First-principles data

DFT (r2SCAN) predicts that SrHgSi [#194] has a volume of the unit cell of 157.0 Å³, a number of atoms in the cell of 6 and a volume per atom of 26.16 Å³. DFT (LDA) gives Ge3SiO8 [C2/m] a volume of the unit cell of 418.1 Å³, a number of formula units Z of 4 and a volume per atom of 8.711 Å³. PET-OMAD-S (machine-learned potential) gives Ga3Al2Sb5 [R3m] a volume of the unit cell (hexagonal axes) of 862.8 Å³ and a number of atoms in the cell of 30. DFT (LDA) gives δ-tungsten mononitride [#187] a volume of the unit cell of 19.78 Å³ and a number of formula units Z of 1. DFT (r2SCAN) gives RbAlCl4 [#62] a volume of the unit cell of 733.4 Å³ and a number of atoms in the cell of 24. EAM (force field) gives Fe7Ni3 [#12] a volume of the unit cell (20 atoms) of 211.9 Å³ and a volume per atom of 10.59 Å³. optB88-vdW gives Ti4C2SbP [#187] a volume of the unit cell of 111.5 Å³ and a number of formula units Z of 1. DFT (r2SCAN) predicts that VCrAl [#107] has a volume of the unit cell (6 atoms) of 84.00 Å³. DFT (r2SCAN) gives W2SiO6 [#14] a volume of the unit cell of 835.2 Å³ and a number of formula units Z of 8. PET-MAD-S 1.6 (machine-learned potential) gives PbCd4S5 [#139] a volume of the unit cell of 430.8 Å³ and a number of atoms in the cell of 20. GFN1-xTB (tight binding) predicts that wurtzite BeSe [P63mc] has a volume of the unit cell (Z = 2) of 68.15 Å³ and a volume per atom of 17.04 Å³. PET-OMat-S (machine-learned potential) gives IrCoNiSi6 [I4mm] a volume of the unit cell of 249.7 Å³ and a number of formula units Z of 2. DFT (r2SCAN) predicts that Sr24MnIr7O48 [#2] has a volume of the unit cell (80 atoms) of 1122 Å³ and a volume per atom of 14.03 Å³. DFT (PBE) predicts that ferroelectric LN has a volume of the unit cell (hexagonal axes, 30 atoms) of 327.0 Å³ and a volume per atom of 10.90 Å³. OFR2 predicts that RbTmO2 [#166] has a volume of the unit cell (hexagonal axes) of 196.2 Å³, a number of atoms in the cell of 12 and a volume per atom of 16.35 Å³. r2SCAN+rVV10 gives La6SbP4 [#63] a volume of the unit cell (44 atoms) of 1314 Å³ and a volume per atom of 29.87 Å³. DFT (r2SCAN) gives lithium iron nitride [#72] a volume of the unit cell (Z = 4) of 220.1 Å³ and a volume per atom of 9.170 Å³. r2SCAN+rVV10 gives RbCr3O8 [C2/m] a volume of the unit cell (24 atoms) of 359.5 Å³. SCAN+rVV10 gives silicon diselenide [#186] a volume of the unit cell of 130.9 Å³ and a number of formula units Z of 2. SG4 gives Ni3HgAl2 [#123] a volume of the unit cell of 76.86 Å³ and a number of formula units Z of 1. DFT (r2SCAN) gives Ba2SrLa4O9 [R3] a volume of the unit cell (hexagonal axes) of 925.1 Å³, a number of formula units Z of 3 and a volume per atom of 19.27 Å³. optB86b-vdW gives PbRe2O8 [P-3m1] a volume of the unit cell (11 atoms) of 188.3 Å³ and a volume per atom of 17.12 Å³. DFT (PBEsol) gives La6MoO12 [R-3] a volume of the unit cell (hexagonal axes) of 889.5 Å³, a number of atoms in the cell of 57 and a volume per atom of 15.60 Å³. DFT (r2SCAN) gives Sc2In [#139] a volume of the unit cell (6 atoms) of 140.3 Å³.